Calculated properties

[r²SCAN+rVV10] Pb3CdTeSe3 (Pm-3m): volume = 29 Å³ per atom
[DFT-LDA] NaBiS2 (sodium bismuth sulfide) (R-3m): volume = 23 Å³ per atom
[HSEsol] Ag1 I12 K5 Pb3 (Pm): volume = 48 Å³ per atom
[r²SCAN+rVV10] SnO (tin monoxide) (Pmn2_1), (0 1 0) facet, Sn termination above O, from the bulk band edges: surface ionization energy = 5.1 eV [lab value: SnO (P4/nmm): surface ionisation energy = 4.65 eV (film, p-type, measured in air, photoelectron spectroscopy in air)]
[DD-RSH-CAM] Ag1 Al1 Cd2 S4 (I-42m), sulfur-site nitrogen (NS): transition level above valence band (0/-1) = 1.25 eV, transition level below conduction band (0/-1) = 1.88 eV
[HSE06 hybrid DFT] Ca3CoIrO6 (C2/c): calculated band gap = 1.7 eV
[r2SCAN meta-GGA] Hf1 Sb1 (P2_13): electron phonon coupling lambda = 0.31, three lowest branches share of lambda = 21 %, superconducting temperature = 0.00 K, superconducting temperature anisotropic = 0.00 K, Sommerfeld coefficient with phonon enhancement = 2.4 mJ/(K² mol of formula units), states of both spins at Fermi level = 0.40 per eV per atom
[r2SCAN meta-GGA] Ba1 F8 Sr3 (Pm-3m): rms displacement along one axis at 298 K (Ba) = 0.084 Å, rms displacement along one axis at 298 K (Sr) = 0.085 Å, rms displacement along one axis at 298 K (F) = 0.104 Å
[HSE06 hybrid DFT] Cl4 Na2 O2 Pu1 (C2/m): calculated band gap = 2.8 eV
[r2SCAN meta-GGA] O7 Sn2 Zn3 (Cmc2_1), evaluated at temperature T = 600 K: frequency below which heat is carried (50%) = 57 cm-1, frequency below which heat is carried (90%) = 190 cm-1
[r²SCAN+rVV10 with HSE06 band edges] CaPtF6(01-12)/InGaSb2(100) [zincblende (110)] heterointerface: valence offset (film less substrate) = -4.27 eV, conduction offset (film less substrate) = 0.26 eV
[SevenNet-0 (machine-learned potential)] ScNbO4 (scandium niobate) (P2_12_12): highest zone-centre vibration of the computed cell = 767.4 cm⁻¹
[r²SCAN+rVV10] C9H12O3 (P-1): distance to the next valence band = 0.11 eV
[r²SCAN+SOC] cubic TiS2 (Fd-3m), electrons (remark: The undoped crystal's own electrons and holes change the coefficient by 10 μV/K or more up to 10¹⁹ per cm³ at 300 K, up to 10²⁰ at 600 K and up to 10²⁰ at 900 K, and the second set's often at heavier doping and lower temperature too. Those values, of which some even have their sign reversed, hang on the gap, and on giving electrons and holes the same relaxation time. r2SCAN usually makes a gap too narrow. HSE06 gives these bands a gap of 0.23 eV): highest power factor over relaxation time (300 K) = 4.1 ×10¹⁰ W/(m K² s), highest power factor over relaxation time (600 K) = 14 ×10¹⁰ W/(m K² s), highest power factor over relaxation time (900 K) = 28 ×10¹⁰ W/(m K² s)
[r2SCAN meta-GGA] Au1 Ca1 (Cmcm): rms displacement along one axis at 0 K (Ca) = 0.055 Å, rms displacement along one axis at 0 K (Au) = 0.038 Å
[r2SCAN meta-GGA] Li6 N6 Ti2 U1 (P-31m): mean Bader charge (Li) = 0.85 e, mean Bader charge (U) = 2.26 e, mean Bader charge (Ti) = 1.93 e, mean Bader charge (N) = -1.87 e
[r2SCAN meta-GGA] As1 H2 Pu1 Ru1 (Cmcm): absorption of a small sphere in water (400 to 700 nm) = 17 μm²/μm³, absorption of a small sphere in water (700 to 1350 nm) = 5.7 μm²/μm³
[r2SCAN meta-GGA] Co1 Fe7 (P4/mmm), (1 0 1) facet, 2 Fe termination above 2 Fe and FeCo and, on the other side, 2 Fe termination above FeCo: mean surface energy = 2.81 J/m², mean tensile surface stress averaged over directions = 1.1 N/m
[r2SCAN meta-GGA] Cu1 Ir1 S4 Si1 (Imma): bulk over shear modulus = 1.74, longitudinal sound speed = 5.96 km/s, transverse sound speed = 3.40 km/s, mean sound speed = 3.78 km/s, Debye temperature = 441 K, minimum lattice thermal conductivity = 1.1 W/(m K)
[DFT (PBEsol)] Ag2 Ba1 Ga3 (P6/mmm): volume = 21 Å³ per atom
[HSE06 hybrid DFT] CdZnTeSe (I212121): calculated least direct gap = 1.64 eV, calculated band gap with spin-orbit coupling = 1.39 eV, calculated least direct gap with spin-orbit coupling = 1.39 eV
[HLE16] Na4 O5 Te1 (I4), under biaxial strain of +0.5% in the (110) plane: mean electron mass = 0.97 electron masses
[r2SCAN meta-GGA] K2NiF4-type strontium orthostannate (I4/mmm), Sr 3d level, reference: strontium, in space group 225: binding energy from the valence band top = 131.59 eV, binding energy shift = -2.61 eV, initial state part of the shift = -4.35 eV, screening part of the shift = 1.74 eV
[r2SCAN meta-GGA] As3 S1 Sc4 (Cmmm): resistivity times mean free path along worst axis = 23.1 ×10⁻¹⁶ Ω m²
[r²SCAN+rVV10] Pd(001) on a Nb-terminated Nb2AlC(0001) (211 MAX structure) substrate (remark: this method failed its lab check): work of separation = 5.61 J/m², work of adhesion (at most twice the metal's surface energy) = 4.20 J/m², contact angle = 0 degrees
[r²SCAN+SOC] Ge1 Rh1 Ta1 (Pnma), hole carriers (remark: The undoped crystal's own electrons and holes change the coefficient by 10 μV/K or more up to 10²¹ per cm³ at 300 K, up to 10²¹ at 600 K and up to 10²¹ at 900 K, and the second set's often at heavier doping and lower temperature too. Those values hang on the overlap, and on giving electrons and holes the same relaxation time. HSE06 gives these bands no gap): highest power factor over relaxation time (300 K) = 3.3 ×10¹⁰ W/(m K² s), highest power factor over relaxation time (600 K) = 3.5 ×10¹⁰ W/(m K² s), highest power factor over relaxation time (900 K) = 2.8 ×10¹⁰ W/(m K² s)
[r2SCAN meta-GGA] La2Cu3GaSn4 (P-4m2): width of hyperbolic range = 0.00 eV, mean interband ε2 from 800 to 2500 nm = 40
[r2SCAN meta-GGA] LiBa2Fe2N3 (C2/c): net moment = 0.0 μB per atom
[r2SCAN meta-GGA] C2 Sb1 Y4 (Cmcm), Sb 3d level, reference: antimony, in space group 166: binding energy from the Fermi level = 527.32 eV, binding energy shift = -0.88 eV, initial state part of the shift = -1.18 eV, screening part of the shift = 0.31 eV
[HSE06 hybrid DFT] Ba1 Cu1 F1 Te1 (P4/nmm): calculated least direct gap = 1.89 eV [lab value: band gap = 2.3 eV (P4/nmm, 298 K, bulk)]
[r²SCAN+rVV10] Rb1 Te1 Tl1 (Pnma): calculated least direct gap = 1.71 eV, calculated band gap with spin-orbit coupling = 1.23 eV
[r2SCAN meta-GGA] Al4 La1 Pd1 (Cmcm), (0 0 1) facet, Al termination above Al and LaPdAl: work function = 4.3 eV